Simulation summary

## triclinic Pb4CdHgS4Se2 (space group #1)
hybrid DFT (HSE06) results
maximum phonon frequency at Γ (simulation cell): 265.1 1/cm
E_mix (ref. Pb2CdS2Se and Pb2HgS2Se, both Cm): 0.327 meV per atom

## triclinic Ba3As3P3N8O6 (space group #1)
hybrid DFT (HSE06) results
maximum phonon frequency at Γ (simulation cell): 1192 1/cm
E_mix (ref. Ba3P6N8O6 and Ba3As6N8O6, both P-3): -0.815 meV per atom

## orthorhombic K2OsO2Br3Cl (space group #42)
DFT (r2SCAN) results
maximum phonon frequency at Γ (simulation cell): 957.5 1/cm

## Na3EuBi2S6 (space group C2/m)
DFT (PBEsol) results
remark: doubtful: the cells may be in different spin or electronic states, so their differences needn't come from the stated change
maximum phonon frequency at Γ (simulation cell): 241.5 1/cm

## wurtzite zinc telluride (space group #186)
DFT (PBEsol) results
maximum phonon frequency at Γ (simulation cell): 182.7 1/cm

## orthorhombic WPtPd (space group #44)
EAM (force field) results
maximum phonon frequency at Γ (simulation cell): 168.9 1/cm

## monoclinic Pb6Sn2Te3SSe4 (space group #8)
SevenNet-0 (machine-learned potential) results
maximum phonon frequency at Γ (simulation cell): 166.8 1/cm
E_mix (ref. Pb3SnS2Se2 and Pb3SnTe2Se2, both R-3m): 4.73 meV per atom

## Ag3VSe4 (space group Ima2)
SevenNet-l3i5 (machine-learned potential) results
maximum phonon frequency at Γ (simulation cell): 291.1 1/cm
total energy with respect to the P-43m-ordered phase: 166.0 meV per atom

## monoclinic Cs2KRbPt2C4 (space group #8)
HSE12+SOC results
remark: doubtful: differences from other cells or methods may come from unequal k-meshes, smearings or other settings
maximum phonon frequency at Γ (simulation cell): 1911 1/cm

## orthorhombic Ca2C3 (space group #58)
PET-OMat-S (machine-learned potential) results
maximum phonon frequency at Γ (simulation cell): 1675 1/cm

## monoclinic GeSeSO8 (space group #8)
DFT-LDA results
maximum phonon frequency at Γ (simulation cell): 1360 1/cm
E_mix (ref. GeS2O8 and GeSe2O8, both C2/m): 3.217 meV per atom

## orthorhombic Pd2CuSn (space group #69)
hybrid DFT (HSE06) results
remark: doubtful: the cells may differ in a second way, such as a distortion that only some of them made, so their differences needn't come from the stated change
maximum phonon frequency at Γ (simulation cell): 205.0 1/cm

## InAlTe3 (space group C2/m)
HSE06+D3(BJ) results
maximum phonon frequency at Γ (simulation cell): 348.6 1/cm

## triclinic KYIn2I2Cl4 (space group #1)
hybrid DFT (HSE06) results
maximum phonon frequency at Γ (simulation cell): 249.2 1/cm

## cubic Sc4Fe3Ru (space group #229)
DFT (r2SCAN) results
remark: doubtful
maximum phonon frequency at Γ (simulation cell): 253.8 1/cm
E_mix (ref. ScFe and ScRu, both Pm-3m): 3.443 meV per atom

## tetragonal Co3RuPd4Si4 (space group #121)
DFT (r2SCAN) results
remark: doubtful: the result may have an error that comes from the set-up or the analysis
maximum phonon frequency at Γ (simulation cell): 414.8 1/cm

## trigonal Sr3AsP (space group #156)
PET-MAD-S 1.6 (machine-learned potential) results
remark: doubtful: it relaxed to a cell whose proportions differ from the given one's by over 8%
maximum phonon frequency at Γ (simulation cell): 233.2 1/cm
E_mix (ref. Sr3P2 and Sr3As2, both P-3m1): 2.307 meV per atom

## HfTiSe4 (space group Pmn21)
PET-OMat-S (machine-learned potential) results
maximum phonon frequency at Γ (simulation cell): 280.0 1/cm

## monoclinic CaBi2O4 (space group #12)
MACE-MPA-0+D3(BJ) (machine-learned potential) results
maximum phonon frequency at Γ (simulation cell): 650.1 1/cm

## LuSc3B8 (space group P6/mmm)
HISS results
remark: doubtful
maximum phonon frequency at Γ (simulation cell): 849.3 1/cm

## monoclinic RbNaCuSb (space group #11)
MACE-MPA-0 (machine-learned potential) results
maximum phonon frequency at Γ (simulation cell): 237.4 1/cm

## orthorhombic In4GaSb3Te3 (space group #25)
DFT (r2SCAN) results
maximum phonon frequency at Γ (simulation cell): 209.4 1/cm
E_mix (ref. Ga5Sb3Te3 and In5Sb3Te3, both Pmm2): -2.178 meV per atom

## orthorhombic MoO2F2 (molybdenum difluoride dioxide) (space group #26)
r2SCAN+rVV10 results
maximum phonon frequency at Γ (simulation cell): 1030 1/cm

## Li2MnSnSe4 (space group I-4), +1.5% biaxial strain in the (001) plane
DFT (r2SCAN) results
maximum phonon frequency at Γ (simulation cell): 341.0 1/cm
largest atomic spin magnetic moment: 4.419 Bohr magnetons
E_strain: 1.054 meV per atom
mean in-plane stress (negative in compression): 0.437 GPa